compound & space group & system & theory & result \\
\hline
calcium zirconium nitride CaZr4N5 & Immm, #71 & - & DFT (r2SCAN) & electrons per atom (filled shells, Zr 4d) 2.4; band centre from the Fermi level (filled shells, Zr 4d) -4.22 eV; electrons per atom (filled shells, N 2p) 4.2; band centre from the Fermi level (filled shells, N 2p) -4.64 eV \\
PrZn2 intermetallic & Imma, #74 & - & DFT (r2SCAN) & interband ε2 (3 eV) 11; interband ε2 (5 eV) 7.3 \\
C12H11Cl2MnN5O & Cc & - & r2SCAN+rVV10 shifted to the HSE06 gap & refractive index at 589 nm (along b) 1.63; refractive index at 589 nm (perpendicular to the ab plane) 1.88; refractive index at 589 nm (along a) 2.10 \\
InAl5P5Sb & Cm, #8 & - & MACE-MPA-0 (machine-learned potential) & formation energy -0.5 eV per atom \\
sodium silver zinc bromide NaAgZn2Br6 & C2/c, #15 & - & r2SCAN+rVV10 & energy above hull 21 meV/atom; cohesive energy 2.69 eV/atom; density 4.44 g/cm³ \\
AuCu4Sn intermetallic & F-43m, #216 & - & DFT (PBEsol) & lowest optical phonon at the zone centre (negative if imaginary) 48.64 cm⁻¹ \\
SrNi2(PO4)2 & P-1 & (001) surface, ending in Sr over 2 O, from the bulk band edges & hybrid DFT (HSE06) & surface ionization energy 5.5 eV \\
TaNb3Ga4 & Cm & - & PET-MAD-S 1.6 (machine-learned potential) & formation energy -0.4 eV per atom \\
cobalt gallium tin telluride CoGaSn2Te & P4/mmm, #123 & - & hybrid DFT (HSE06) & calculated band gap 0.0 eV \\
Au3Zn intermetallic & P4/mmm, #123 & - & HISS & calculated band gap 0.0 eV \\
potassium tin fluoride KSnF3 & R-3, #148 & (10-11) surface plane, 5.3 Å thick & SevenNet-0 (machine-learned potential) & surface energy 0.3 J/m² \\
strontium indium oxide Sr4InO5 & I4, #79 & - & DFT (r2SCAN) & permittivity at 633 nm (ε1) 3.9; permittivity at 633 nm (ε2) 0.04 \\